Calculated properties

DFT-PBEsol predicts that CdSn3Te4 (Pm-3m) has a Debye temperature ΘD from the average sound velocity of 212.7 K.
DFT (r2SCAN) gives the (10-10) facet of Zr₃RhNi₂Ga₃ (P-62m) (12.0 Å film) a work function Φ of 3.98 eV.
hybrid DFT (HSE06) predicts that C5H11CuNO7S (P21) has a calculated energy band gap of 3.40 eV.
rev-vdW-DF2 gives SbAsTe₃ (Cmc2₁) a formation energy per atom of -0.03 eV per atom.
r²SCAN+D3(BJ) gives Cu₂CdCl₄ (P-42m) a hole eff. mass (directional harmonic avg.) of 1.902 m_e.
DFT (r2SCAN) predicts that Ba₂Zn₃AlSn₄ (P-4m2) has a DOS at EF with SOC of 0.20 per eV per atom.
DFT (r2SCAN) predicts that Ti₅C₃O₂ (C2/m) has a rigidity modulus of 174 GPa and a Young's modulus of 424 GPa.
DFT (r2SCAN) gives NiIrCu₂ (C2/m) an elastic constant C11 of 352 GPa, an elastic constant C12 of 146 GPa, an elastic constant C13 of 143 GPa, an elastic constant C22 of 398 GPa, an elastic constant C23 of 187 GPa and an elastic constant C33 of 352 GPa.
DFT (r2SCAN) gives HfZrCSb (P-6m2) a formation energy per atom of -0.87 eV per atom.
perturbation theory (r²SCAN) gives ordered Sn₀.₅Ge₀.₅Se (R3m) (temperature: 300, bands: hse06, carriers: holes, doping: 19) an AMSET input high-frequency relative permittivity of 28.5.
r²SCAN+D3(BJ) gives C₇H₅Br₂NO₂ (P-1) (at 1 GPa) a d_max from O to its first coordination shell of 1.002 Å and a dilatation ΔV/V of -6.476 %.
DFT (r2SCAN) gives Fe₆RhPt (P4/mmm) a resistivity × MFP, worst axis of 13.7 ×10⁻¹⁶ Ω m² and a degree of spin polarization of the current of 79 %.
SevenNet-l3i5+D3(BJ) (machine-learned potential) gives ordered Ga₀.₂In₀.₈P₀.₄As₀.₆ (Imm2) (+1% biaxial strain in the (001) plane) a softest optical mode frequency at q = 0 (negative if unstable) of 45.43 cm^-1.
DFT-PBEsol predicts that WMoIr2Co4 (Amm2) has a magnetic moment of 0.16 μ_B/atom.
r²SCAN+rVV10 and r²SCAN predicts that MgInAlSe₄ (I-4) has a vibrational frequency with the highest IR intensity of 370 cm^-1, an intensity of the strongest infrared line of 564 km/mol, a total intensity of the IR-active modes of 1881 km/mol and a highest polar longitudinal optical phonon frequency of 392 cm^-1.
HSE06+SOC predicts that GaAs0.8125Sb0.1875/Al0.125Ga0.875As0.875Sb0.125 on In0.125Al0.875As(001) has a barrier height for electrons going from GaAs₀.₈₁₂₅Sb₀.₁₈₇₅ to Al₀.₁₂₅Ga₀.₈₇₅As₀.₈₇₅Sb₀.₁₂₅ of 0.096 eV, a barrier height for holes going from GaAs₀.₈₁₂₅Sb₀.₁₈₇₅ to Al₀.₁₂₅Ga₀.₈₇₅As₀.₈₇₅Sb₀.₁₂₅ of 0.140 eV, a calculated band gap Eg of GaAs₀.₈₁₂₅Sb₀.₁₈₇₅ of 0.948 eV and a calculated band gap Eg of Al₀.₁₂₅Ga₀.₈₇₅As₀.₈₇₅Sb₀.₁₂₅ of 1.184 eV.
DFT (r2SCAN) gives LiCdPO₄ (I-4) a softest optical mode frequency at q = 0 (negative if unstable) of 131.3 cm^-1, an ε∞ (isotropic average) of 2.658, a zero-frequency electronic refractive index (directional average) of 1.630 and a birefringence Δn (ne − no) of 0.009.
DFT (r2SCAN) predicts that Ca2Zn3Al5 (Ibam) has an intensity reflection coefficient at 450 nm of 58 %, an intensity reflection coefficient at 550 nm of 56 %, an intensity reflection coefficient at 633 nm of 56 % and an intensity reflection coefficient at 650 nm of 56 %.
r²SCAN+rVV10 predicts that non-crystalline bismuth titanium tellurium oxide (Bi₀.₃₄Ti₀.₀₇Te₀.₅₉O₁.₈₃) (remark: a learned potential made the glass) has an electronic dielectric constant of 4.79 and a static relative permittivity of 26.5.
DFT (r2SCAN) predicts that Mg3MoN4 (P21/m) has a rigidity modulus of 56 GPa and a Young's modulus of 142 GPa.
r²SCAN+rVV10 predicts that scandium monochloride (ScCl) (R-3m) has a mean Bader effective charge QB of Sc of 0.78 e and a mean Bader effective charge QB of Cl of -0.78 e.
DFT (r2SCAN) gives orthorhombic-II hafnia (-3% uniaxial strain along [010], other dimensions held) a static dielectric constant κ of 23.1. When unstrained HfO2 (phase not stated) is measured, the static permittivity is 25 (bulk value).
r²SCAN+rVV10 predicts that amorphous La65Al35 oxide (remark: a learned potential made the glass) has a minimum thermal conductivity at 300 K (Cahill-Pohl model) of 0.81 W/(m·K), a high-temperature amorphous limit of thermal conductivity (Cahill–Pohl) of 0.89 W/(m·K), a longitudinal acoustic velocity of 4.90 km/s and a vT of 2.47 km/s.
DFT-PBEsol predicts that LiCu₂VSe₄ (P-42m) (remark: doubtful) has a static dielectric constant κ of 7.4.
HISS+SOC gives ScHfZr2 (P4/mmm) a softest optical mode frequency at q = 0 (negative if unstable) of -124.9 cm^-1.
a dielectric-dependent hybrid+SOC predicts that the β-AlIn₀.₅Ga₀.₅O₃/β-Al₀.₅Ga₁.₅O₃ heterojunction, coherently strained to (001)-oriented β-AlIn₀.₅Ga₀.₅O₃ (remark: this method failed a lab check: barrier for holes) has a barrier height for holes going from β-AlIn₀.₅Ga₀.₅O₃ to β-Al₀.₅Ga₁.₅O₃ of -0.074 eV.
r²SCAN+rVV10 predicts that HfO₂(101) [P4₂/nmc]/RbNdO₂(0001) [R-3m] has a work of separation W_sep of 0.27 J/m2, a minimum interfacial distance of 3.19 Å and an interface dipole potential step ΔV of 0.54 eV.
vdW-DF-cx gives Fe3Al2Si3O12 (Ia-3d) a m_spin(Fe) of 3.45 Bohr magnetons.
AM05 gives BaPt₄O₈ (R-3m) (remark: doubtful: a missing or small moment may come from starting with too little spin, or none) a calculated energy band gap of 0.00 eV.
DFT (r2SCAN) gives metavariscite AlPO₄·2H₂O a hole mass 13° off the bc-plane normal of 1.9 m_e, a hole effective mass mh* at 13° from [001] of 2.6 m_e and a hole mass along the b-axis of 15 m_e.
r²SCAN+rVV10 predicts that non-crystalline zirconium tantalum silicon niobium oxide (Zr₀.₅₇Ta₀.₂₇Si₀.₁Nb₀.₀₆O₂.₁₆₅) (remark: a learned potential made the glass) has a mean Born effective charge of niobium of 5.58 e, a mean Born effective charge of oxygen of -2.43 e, a mean Born effective charge of silicon of 3.69 e, a mean Born effective charge of tantalum of 5.76 e and a mean Born effective charge of zirconium of 5.22 e.
r²SCAN+rVV10 predicts that the (001) facet of CsGaRhRuO₆ (C222₁) has a surface energy γ of 0.41 J/m2.